Computed values

compound, symmetry, method, result
S2 Se1 Zn3, P3m1, Stillinger-Weber (force field), cell volume V (12 atoms) 250.5 Å³
Ag5 Nd1 Pd2, I4/mmm, PBEsol, cell volume V 560.6 Å³; number of formula units Z 4; volume per atom 17.52 Å³
Al4 Ga6 O15, C2/m, r²SCAN, cell volume V (100 atoms) 1005 Å³; volume per atom 10.05 Å³
rock-salt holmium bismuthide, -, r²SCAN, cell volume V 253.2 Å³; number of atoms in the cell 8
Ag1 Co1 Cu1 Mo1, F-43m, EAM (force field), cell volume V 228.6 Å³; number of atoms in the cell 16
Se4 Sn3 Te2, P-3m1, rVV10, cell volume V (Z = 1) 259.2 Å³
Cu1 In1 Pd1 Ti1, F-43m, HSE06, cell volume V 252.0 Å³; number of atoms in the cell 16
wurtzite cadmium oxide, -, PBE, cell volume V (Z = 2) 68.32 Å³
Ag1 Al1 F6 Tl2, Fm-3m, r²SCAN, cell volume V (Z = 4) 611.1 Å³
TiAl3C3, P63/mmc, r²SCAN, cell volume V (14 atoms) 152.6 Å³; volume per atom 10.90 Å³
Cd2 Hg1 S2 Se1, Imm2, Stillinger-Weber (force field), cell volume V 310.4 Å³; number of atoms in the cell 12
Bi2 Cs1 K1 Mg2, P4mm, r2SCAN+rVV10, cell volume V 215.5 Å³; number of formula units Z 1